Compound	Space group	Method	Result
rubidium calcium hydride Rb2CaH4	I4/mmm, #139	r²SCAN	unit cell volume (Z = 2) 298.2 Å³; volume per atom 21.30 Å³
tantalum titanium niobium oxide Ta2TiNbO8	Imm2, #44	PET-OMat-S (machine-learned potential)	unit cell volume (24 atoms) 284.0 Å³
Pd-Au compound Pd3Au	Cmmm, #65	PET-OMAD-S (machine-learned potential)	unit cell volume 121.0 Å³; number of formula units Z 2
In4Al2P3Sb3	Cm	PET-OMat-S (machine-learned potential)	unit cell volume 694.1 Å³; number of atoms in the cell 24
HfTiV2N4	R3m	MACE-MPA-0 (machine-learned potential)	unit cell volume (hexagonal axes) 232.7 Å³; number of formula units Z 3; volume per atom 9.696 Å³
cesium beryllium chloride CsBeCl3	Cmc21, #36	r²SCAN	unit cell volume 588.1 Å³; number of formula units Z 4; volume per atom 29.41 Å³
manganese titanium sulfide MnTi7S24	P1, #1	r2SCAN+rVV10	unit cell volume (32 atoms) 601.3 Å³
Ir3O7	P21/c	r²SCAN	unit cell volume 439.2 Å³; number of atoms in the cell 40
Cu6O8Si	F-43m, #216	MACE-MPA-0 (machine-learned potential)	unit cell volume (Z = 4) 914.9 Å³
Al	Fm-3m	GGA-PBE	unit cell volume (4 atoms) 66.10 Å³
C5GeSi4	R3m, #160	GFN1-xTB (tight binding)	unit cell volume (hexagonal axes) 344.6 Å³; number of formula units Z 3
BeGa2P2S	P-6m2	r²SCAN	unit cell volume (6 atoms) 114.4 Å³
AsBiO2S	P21/c, #14	r2SCAN+D4	unit cell volume 380.2 Å³; number of formula units Z 4
Al3Gd2N2O10Si2Y	I41/a, #88	r²SCAN	unit cell volume (Z = 8) 1741 Å³; volume per atom 10.88 Å³
sodium silver indium phosphide Na2AgInP2	P-4m2, #115	PET-OMAD-S (machine-learned potential)	unit cell volume (Z = 1) 126.1 Å³; volume per atom 21.02 Å³
AlPSe3Te	P1, #1	r²SCAN	unit cell volume (6 atoms) 173.1 Å³
MgIn2O4	Imma	r²SCAN	unit cell volume 350.8 Å³; number of atoms in the cell 28
Nb-Ta-Al compound NbTaAl	Imma, #74	vdW-DF-cx	unit cell volume (Z = 4) 208.9 Å³
Al3P2Sb	P3m1, #156	PET-OMAD-S+D3(BJ) (machine-learned potential)	unit cell volume (Z = 1) 134.2 Å³
Cd2HgSeTe2	Imm2, #44	PET-MAD-S 1.6+D3(BJ) (machine-learned potential)	unit cell volume (Z = 2) 391.4 Å³
B2 cobalt aluminide	-	GGA-PBEsol	unit cell volume (2 atoms) 22.66 Å³
Hg2Mg3SeTe4	R3m, #160	MACE-MPA-0+D3(BJ) (machine-learned potential)	unit cell volume (hexagonal axes) 981.0 Å³; number of formula units Z 3; volume per atom 32.70 Å³
Zn3SSe2	Immm	r²SCAN	unit cell volume 215.1 Å³; number of formula units Z 2
WMo3S6Se2	Cm	PBE+D3(BJ)	unit cell volume 430.3 Å³; number of formula units Z 2; volume per atom 17.93 Å³